r2SCAN run on Ca1 La1 Sn6 (P4/mmm, tetragonal) finished: formation energy = -0.46 eV per atom
optB86b-vdW run on Sr2IrCu (R3m) (remark: doubtful: it includes the strain energy of another functional's geometry) finished: formation energy = -0.17 eV per atom
r2SCAN run on Co1 Ir1 Mg1 (Imma, orthorhombic) finished: formation energy = -0.19 eV per atom
r2SCAN run on Ge2 P4 Si1 (P2_1/m, monoclinic) finished: formation energy = 0.20 eV per atom
HSE06 run on Ir1 Lu1 Sn1 (P-62m, hexagonal) (remark: doubtful: it includes the strain energy of another functional's geometry) finished: formation energy = -0.95 eV per atom
r2SCAN run on Li2 Nb1 Ru2 Si2 Ta1 (P-4m2, tetragonal) finished: formation energy = -0.56 eV per atom
r2SCAN+U+rVV10 run on Cr1 F3 Ga1 (P-1, triclinic) finished: formation energy = -2.23 eV per atom
r2SCAN run on Li1 P1 Sr1 (P6_3/mmc, hexagonal) finished: formation energy = -1.16 eV per atom
MS-PBEl run on Ga3AlNAs3 (Pmm2) (remark: doubtful: it includes the strain energy of another functional's geometry) finished: formation energy = -0.19 eV per atom
r2SCAN run on F6 Rb2 Re1 (P-3m1, trigonal) finished: formation energy = -2.78 eV per atom
RPA@r2SCAN run on H5 In1 K2 (P4/mmm, tetragonal) finished: formation energy = -0.07 eV per atom
PET-MAD-S 1.6 (machine-learned potential) run on Pd3 Ti2 Zn6 Zr1 (Imm2, orthorhombic) finished: formation energy = -0.45 eV per atom
r2SCAN run on Nb3 O26 Sb1 Ti8 (P2/m, monoclinic) finished: formation energy = -3.00 eV per atom
SevenNet-l3i5+D3(BJ) (machine-learned potential) run on B2 In1 N5 Sc2 (P-1, triclinic) finished: formation energy = -0.97 eV per atom
r2SCAN run on Na1 O3 W1 (Im-3, cubic) finished: formation energy = -2.29 eV per atom
r2SCAN run on Zn4V2O9 (P-3c1) finished: formation energy = -2.02 eV per atom